DFT results

tetragonal Ca₂Pd₃Ga₄Al [No. 115]
functional: r²SCAN
elastic constant (C11): 107 GPa
elastic constant (C12): 63.4 GPa
elastic constant (C13): 82.1 GPa
elastic constant (C33): 136 GPa
elastic constant (C44): 31.0 GPa
elastic constant (C66): 26.2 GPa

cubic Er₄Rh₇Ge₆ [No. 229]
functional: r²SCAN
elastic constant (C11): 253 GPa
elastic constant (C12): 101 GPa
elastic constant (C44): 97.1 GPa

Tl2Mn(H2P2O7)2·2H2O [P-1]
functional: r2SCAN+U
elastic constant (C24): 4.6 GPa
elastic constant (C25): 1.7 GPa
elastic constant (C26): -0.9 GPa
elastic constant (C34): 6.4 GPa
elastic constant (C35): 3.4 GPa
elastic constant (C36): 0.5 GPa

monoclinic MgGa₄O₇ [No. 15]
functional: r²SCAN
elastic constant (C46): 15.1 GPa

CoRhIr6 [P4/mmm]
functional: r²SCAN
elastic constant (C11): 548 GPa
elastic constant (C12): 231 GPa
elastic constant (C13): 232 GPa
elastic constant (C33): 547 GPa
elastic constant (C44): 246 GPa
elastic constant (C66): 244 GPa

monoclinic Pd₄Pt₂Cu₃ [No. 12]
functional: r²SCAN
elastic constant (C44): 59.3 GPa
elastic constant (C55): 15.3 GPa
elastic constant (C66): 61.9 GPa
elastic constant (C15): -13.5 GPa
elastic constant (C25): 3.0 GPa
elastic constant (C35): -4.7 GPa

trigonal GaCr₃S₆ [No. 156]
functional: r²SCAN
elastic constant (C11): 140 GPa
elastic constant (C12): 50.2 GPa
elastic constant (C13): 42.1 GPa
elastic constant (C33): 135 GPa
elastic constant (C44): 35.9 GPa
elastic constant (C14): -7.4 GPa

Ni3RhAs8 [P2/m]
functional: r²SCAN
elastic constant (C46): -3.3 GPa

hexagonal CoIr [No. 187]
functional: r²SCAN
elastic constant (C11): 519 GPa
elastic constant (C12): 192 GPa
elastic constant (C13): 160 GPa
elastic constant (C33): 519 GPa
elastic constant (C44): 117 GPa

orthorhombic Rb₂As₃ [No. 69]
functional: r2SCAN+rVV10
elastic constant (C11): 22.6 GPa
elastic constant (C12): 16.0 GPa
elastic constant (C13): 7.4 GPa
elastic constant (C22): 35.2 GPa
elastic constant (C23): 11.2 GPa
elastic constant (C33): 26.7 GPa

Rb3ScSb2Te6 [C2/m]
functional: r2SCAN+rVV10
elastic constant (C11): 60.2 GPa
elastic constant (C12): 15.4 GPa
elastic constant (C13): 20.9 GPa
elastic constant (C22): 60.1 GPa
elastic constant (C23): 20.7 GPa
elastic constant (C33): 52.0 GPa

monoclinic C₃H₆AuIN₂S [No. 14]
functional: r2SCAN+rVV10
elastic constant (C44): 8.4 GPa
elastic constant (C55): 13.3 GPa
elastic constant (C66): 7.3 GPa
elastic constant (C15): -3.3 GPa
elastic constant (C25): 4.8 GPa
elastic constant (C35): -2.7 GPa

Cu2FeAsO6 [P1]
functional: r2SCAN+U
elastic constant (C11): 338 GPa
elastic constant (C12): 153 GPa
elastic constant (C13): 121 GPa
elastic constant (C22): 299 GPa
elastic constant (C23): 123 GPa
elastic constant (C33): 280 GPa

La2NiBi [Pnma]
functional: r2SCAN+rVV10
elastic constant (C11): 95.1 GPa
elastic constant (C12): 38.3 GPa
elastic constant (C13): 36.2 GPa
elastic constant (C22): 90.7 GPa
elastic constant (C23): 35.1 GPa
elastic constant (C33): 74.8 GPa

triclinic RbTaSiS₅ [No. 2]
functional: r2SCAN+rVV10
elastic constant (C45): 0.0 GPa
elastic constant (C46): -0.1 GPa
elastic constant (C56): -3.2 GPa

tetragonal Sr₇Sb₃O₂ [No. 139]
functional: r2SCAN+rVV10
elastic constant (C11): 87.7 GPa
elastic constant (C12): 29.3 GPa
elastic constant (C13): 33.7 GPa
elastic constant (C33): 59.6 GPa
elastic constant (C44): 28.8 GPa
elastic constant (C66): 35.2 GPa